CdHgZn2S4 (space group R3m); PBEsol; elastic stiffness coefficient c13: 47.41 GPa; elastic stiffness coefficient c33: 123.5 GPa; elastic stiffness coefficient c44: 19.69 GPa; ν (Hill average): 0.349; longitudinal wave speed c_L in a polycrystal: 4.250 km/s; aggregate shear-wave velocity V_S: 2.049 km/s
Mg3BN3 (space group P4/mmm); HSE06; elastic stiffness coefficient c13: 52.13 GPa; elastic stiffness coefficient c33: 295.6 GPa; elastic stiffness coefficient c44: 26.69 GPa; ν (Hill average): 0.300; longitudinal wave speed c_L in a polycrystal: 8.505 km/s; aggregate shear-wave velocity V_S: 4.543 km/s
hexagonal RbKNaSb (space group P63mc, No. 186); LDA; elastic stiffness coefficient c13: 8.96 GPa; elastic stiffness coefficient c33: 30.58 GPa; elastic stiffness coefficient c44: 8.90 GPa; ν (Hill average): 0.250; longitudinal wave speed c_L in a polycrystal: 3.178 km/s; aggregate shear-wave velocity V_S: 1.835 km/s
tetragonal Mg2SnSiN4 (space group I-42m, No. 121); PBEsol; elastic stiffness coefficient c13: 116.2 GPa; elastic stiffness coefficient c33: 235.5 GPa; elastic stiffness coefficient c44: 109.0 GPa; ν (Hill average): 0.286
La2Ru3Mn (space group R-3m); PBEsol; elastic stiffness coefficient c13: 110.1 GPa; elastic stiffness coefficient c33: 178.5 GPa; elastic stiffness coefficient c44: 16.69 GPa; maximum atom-resolved spin moment: 3.069 Bohr magnetons; ν (Hill average): 0.441; longitudinal wave speed c_L in a polycrystal: 4.061 km/s
YScCu (space group I4mm); PBEsol; elastic stiffness coefficient c13: 47.45 GPa; elastic stiffness coefficient c33: 96.26 GPa; elastic stiffness coefficient c44: 36.22 GPa; orientationally averaged unscreened plasma frequency: 2.789 eV; in-plane Drude plasma frequency: 3.288 eV; ω_p ∥ c: 1.311 eV
trigonal Al3B3P4As2 (space group P3m1, No. 156); r2SCAN; elastic stiffness coefficient c13: 49.29 GPa; elastic stiffness coefficient c33: 273.3 GPa; elastic stiffness coefficient c44: 60.59 GPa; ν (Hill average): 0.223; hardness (Vickers, empirical estimate): 10.78 GPa; longitudinal wave speed c_L in a polycrystal: 7.906 km/s
trigonal Fr3HF2 (space group P-3m1, No. 164); PBEsol; elastic stiffness coefficient c13: 13.74 GPa; elastic stiffness coefficient c33: 27.32 GPa; elastic stiffness coefficient c44: 12.11 GPa; ν (Hill average): 0.285; longitudinal wave speed c_L in a polycrystal: 2.134 km/s; aggregate shear-wave velocity V_S: 1.170 km/s